DFT results

At the r2SCAN+rVV10 level, La3Sc2Se7 (C2/m) shows an elastic constant (C11) of 92.0 GPa, an elastic constant (C12) of 48.5 GPa, an elastic constant (C13) of 56.5 GPa, an elastic constant (C22) of 123 GPa, an elastic constant (C23) of 43.4 GPa and an elastic constant (C33) of 94.8 GPa. At the DFT-r2SCAN level, Zr₂Y₄As₅P (Cm, monoclinic) shows a mean distance from Zr to its 6 nearest neighbours of 2.760 Å. At the r2SCAN+rVV10 with HSE06 band edges level, the cubic BaS(100)/cubic PbTe(100) heterointerface shows a valence offset (film less substrate) of -1.87 eV. At the r2SCAN+rVV10 level, Mg4Se3S (R3m) shows a nearest neighbours (Mg–S) of 2.45 Å and a nearest neighbours (Mg–Se) of 2.55 Å. According to DD-RSH-CAM, as a correction to r2SCAN+rVV10, CdMgSe₂(010) surface (Pmn2₁, orthorhombic) has a surface electron affinity by DD-RSH-CAM of 3.93 eV and a surface ionisation energy by DD-RSH-CAM at the most stable face of 7.02 eV. According to DFT-r2SCAN, Cr₁₂Ga₂Mg₃Se₂₄ (I-4m2, tetragonal) has a net magnetic moment of 0.88 μB per atom. According to DFT-HSE06, TaTi2Si3C6 (P3m1) (remark: doubtful: it includes the strain energy of another functional's geometry) has a formation energy of -0.08 eV per atom. At the DFT-r2SCAN level, Ni-Si-P glass (27 at.% Si and 7 at.% P, balance Ni) (remark: a learned potential made the glass; some cells are partly ordered; not converged) shows a thermopower at 300 K of -1.1 μV/K. According to r2SCAN+rVV10, PtPdBaSb₂ (I4/mmm, tetragonal) has an electrons per atom (filled shells, Ba 5p) of 6.0, a band centre from the Fermi level (filled shells, Ba 5p) of -13.48 eV, an electrons per atom (filled shells, Pd 4d) of 9.5, a band centre from the Fermi level (filled shells, Pd 4d) of -2.60 eV, an electrons per atom (filled shells, Pt 5d) of 9.1 and a band centre from the Fermi level (filled shells, Pt 5d) of -3.77 eV. According to r2SCAN with HSE06 band edges, a Cl-for-O substitution in Ruddlesden-Popper SnBa₂O₄ (site 4e at 0 0 0.16, in the growth that favours it most) (remark: further charges may be stable) has a formation energy with Fermi level at valence band top (charge -1) of 7.73 eV. At the r2SCAN+rVV10 with HSE06 band edges level, pyrite CuS₂(110) deposited on tetragonal SnO₂(100) (remark: this method failed a lab check: a barrier's change between two metals on one substrate) shows an electron barrier of -0.13 eV and a hole barrier of 2.98 eV. According to DFT-PBEsol, GaIn₆P₂As₅ (R3m, rhombohedral) has a bulk modulus of 59 GPa. According to r2SCAN+U, AgVO3 (Pm) has a formation energy of -1.67 eV per atom. According to DFT-r2SCAN, La2IrO5 (I4/m) (+0.8% biaxial strain in the (100) plane) has a volume of 14.9 Å³ per atom. According to r2SCAN+rVV10, Cs₃PSe₄ (Pnma, orthorhombic) has a computed band gap of 2.38 eV. According to DFT-r2SCAN, InLiO₂ (R-3m, rhombohedral) has a bulk modulus of 106 GPa.